Formula; Space group; Functional; Result
Pd4ZnPb; P-6m2; PET-OMat-S (machine-learned potential); "cell volume 100.8 Å³; number of atoms in the cell 6"
Ga2Al3As5; C2; PET-OMat-S (machine-learned potential); cell volume (20 atoms) 473.0 Å³
InBiSb2Ga2Te9; Cm; rev-vdW-DF2; "cell volume V (Z = 2) 927.1 Å³; volume per atom 30.90 Å³"
Li3Ca4Zn5; P-6m2; PBE; unit cell volume (Z = 1) 264.5 Å³
MnCo2Ge; Fm-3m; PBE; "volume of the conventional unit cell 188.4 Å³; number of atoms in the cell 16"
CsAlSeS; Ama2; r²SCAN; "volume of the conventional unit cell 584.2 Å³; number of atoms in the cell 16"
Hf5Co3; P4/mmm; vdW-DF-cx; "unit cell volume 132.5 Å³; number of atoms in the cell 8"
Co2P; Fm-3m; LDA; "volume of the unit cell 129.5 Å³; number of atoms in the cell 12; volume per atom 10.79 Å³"
Sr2HfRuO6; C2/m; SevenNet-0 (machine-learned potential); "cell volume 264.7 Å³; number of formula units Z 2; volume per atom 13.23 Å³"
corundum-type rhodium(III) oxide; -; r²SCAN; "cell volume V (hexagonal axes) 317.4 Å³; number of formula units Z 6; volume per atom 10.58 Å³"
V2NbMo; P4/mmm; PBEsol; "volume of the unit cell (Z = 1) 58.41 Å³; volume per atom 14.60 Å³"
Au2GeO3; Imm2; PBEsol; unit cell volume (Z = 2) 177.0 Å³
Mg2La2Ag2SiGe3; C2; LDA; "unit cell volume 404.1 Å³; number of atoms in the cell 20"
Cs2MnBr6; Fm-3m; r²SCAN+U; conventional cell volume (Z = 4) 1247 Å³
Mg3ZnSe4; Cmmm; HSE06; "unit cell volume 319.6 Å³; number of atoms in the cell 16; volume per atom 19.98 Å³"
α-strontium disilicide; -; r²SCAN; "volume of the conventional unit cell 279.9 Å³; number of atoms in the cell 12; volume per atom 23.32 Å³"